Computed values

| Compound | Symmetry | Functional | Result |
|---|---|---|---|
| monoclinic Rb2C6O4Br2·2H2O | P2_1/c, No. 14 | r2SCAN+rVV10 | m_e*[100] 4.2 m₀ |
| orthorhombic Ga5P3Se2S | Pmm2, No. 25 | r2SCAN | m_e*[100] 0.17 m₀; m_e* along c 0.27 m₀; electron effective mass along b 0.45 m₀ |
| Cr2Ti3V(PO4)6 | P1 | r2SCAN+U | electron effective mass in a direction tilted 19 degrees from the a axis 22 m₀; electron effective mass at 16° from the normal to the ac plane 47 m₀ |
| monoclinic C6H4Ag2N2O5 | P2_1/c, No. 14 | r2SCAN+rVV10 | electron effective mass in a direction tilted 2 degrees from the c axis 7.3 m₀; electron eff. mass (2° off the (100) normal) 22 m₀ |
| monoclinic Fr2SiS3 | C2/m, No. 12 | r2SCAN+rVV10 | effective mass of electrons at an angle of 20° to [101] 0.74 m₀; effective mass of electrons at an angle of 2° to [10−1] 2.4 m₀; electron effective mass along b 2.6 m₀ |
| TaOBr2Cl | C2/m | r2SCAN+rVV10 | electron effective mass along b 1.5 m₀; electron effective mass at 6° from c* 5.2 m₀; electron effective mass in a direction tilted 6 degrees from the a axis 15 m₀ |
| monoclinic Cs2VSe2S | C2/m, No. 12 | r2SCAN+rVV10 | electron effective mass at 22° from c* 2.0 m₀; m_e* along [10−1] 4.6 m₀; electron effective mass along b 12 m₀ |
| Mg2Mn3O8 | R-3m | r2SCAN+U | electron eff. mass (ab plane) 1.0 m₀; m_e* along c 1.4 m₀ |
| trigonal MgZnPbAs2 | P3m1, No. 156 | r2SCAN | electron eff. mass (ab plane) 0.36 m₀; m_e* along c 0.11 m₀ |
| monoclinic TeSO4 | Cc, No. 9 | r2SCAN | electron eff. mass (6° off the (100) normal) 0.54 m₀; electron effective mass in a direction tilted 6 degrees from the c axis 1.1 m₀; electron effective mass along b 3.9 m₀ |
| triclinic TlSn2VCl8 | P-1, No. 2 | r2SCAN+U+rVV10 | electron effective mass along b 2.6 m₀; electron effective mass in a direction tilted 7 degrees from the c axis 22 m₀ |
| KNiAsO4·H2O | Pmn21 | r2SCAN+U | m_e* along c 0.44 m₀; m_e*[100] 0.47 m₀; electron effective mass along b 0.55 m₀ |